Simulation summary

Task: estimate the r2SCAN result for Ti3ZnO in Pm-3m, cubic.
Answer: unit cell volume (5 atoms) 68.35 Å³ and volume per atom 13.67 Å³

Task: estimate the r2SCAN result for Rb2ScNpO6 in Fm-3m, cubic.
Answer: conventional cell volume (Z = 4) 583.6 Å³